Calculated properties

LuNiGe₂ (space group #71)
functional: r2SCAN meta-GGA
Drude plasma energy ħΩ_p: 4.03 eV
root-mean-square Fermi velocity: 5.54 ×10⁵ m/s
ρλ: 17.9 ×10⁻¹⁶ Ω m²
lowest plasma frequency ωp: 2.89 eV
maximum plasma frequency: 4.64 eV
resistivity–mean free path product along the best axis: 13.6 ×10⁻¹⁶ Ω m²

CaAgRhH₆ (space group #216), uniaxial strain ε = +0.75% along [001]
functional: DFT (PBEsol)
minimum optical phonon frequency ω_min at the Γ point (imaginary modes negative): -140.5 cm⁻¹
average high-frequency dielectric constant: 5.943
isotropically averaged refractive index n(λ → ∞): 2.438
refractive index difference ne − no: 0.005

Ru₂CuAl₆ (space group #12), at 5 GPa
functional: r2SCAN meta-GGA
a: 8.874 Å
lattice parameter b: 3.105 Å
length of lattice vector c: 9.320 Å
crystal density: 5.898 g/cm3
mean nearest-neighbor separation: 2.550 Å
minimum first-shell distance around Ru: 2.553 Å

PrAg₃Te₃ (space group #148)
functional: a learned potential, harmonic, on a structure that the potential relaxed and DFT didn't
lowest Γ-point optical phonon frequency from a machine-learned potential (negative if imaginary): 33 cm⁻¹
highest Γ-point phonon frequency without LO-TO splitting (machine-learning potential): 148 cm⁻¹
MLIP-predicted frequency of the softest cell-doubling mode (negative for an unstable mode): 20 cm⁻¹
largest imaginary phonon frequency from a machine-learning potential (given as negative, 0 if none): 0 cm⁻¹
phonon ω_max (MLIP): 163 cm⁻¹
first moment of the normalised phonon DOS from a machine-learned potential: 92 cm⁻¹